compound & symmetry & theory & result \\
\hline
BiSbSe2Te & R3m & PET-OMAD-S+D3(BJ) (machine-learned potential) & conventional cell volume (hexagonal axes, Z = 3) 408.1 Å³; volume per atom 27.21 Å³ \\
Mg3CdZn2S6 & Cm & PET-OMAD-S (machine-learned potential) & volume of the unit cell 522.1 Å³; number of atoms in the cell 24 \\
Th$_2$Zn & I4/mcm & DFT (PBEsol) & unit-cell volume 308.2 Å³; number of formula units Z 4 \\
BaClF5 & I4/mcm & DFT (r2SCAN) & volume of the unit cell 449.4 Å³; number of atoms in the cell 28 \\
BaRh$_2$Sn$_2$ & I4/mmm & DFT (r2SCAN) & volume of the unit cell (10 atoms) 242.9 Å³; volume per atom 24.29 Å³ \\
Ba$_3$FeN$_3$ & P6$_3$/m & MACE-MPA-0 (machine-learned potential) & unit-cell volume 324.1 Å³; number of formula units Z 2 \\
SnMoS$_4$ & Imma & WC & unit cell volume (Z = 4) 537.3 Å³ \\
K$_2$VI$_5$Br & I4mm & DFT (PBEsol) & conventional cell volume 637.2 Å³; number of formula units Z 2 \\
Mg2NiLi & Fm-3m & HSE12s & conventional cell volume 252.8 Å³; number of atoms in the cell 16 \\
Ge$_2$BiSb$_3$S$_8$ & Cm & rev-vdW-DF2 & cell volume (Z = 2) 659.4 Å³ \\
Cs$_{12}$Cd$_6$Te$_{11}$ & Cm & r2SCAN+rVV10 & cell volume V (58 atoms) 2611 Å³ \\
Na$_2$LiBiSb$_2$ & P4/mmm & DFT (r2SCAN) & volume of the conventional unit cell (6 atoms) 150.9 Å³; volume per atom 25.15 Å³ \\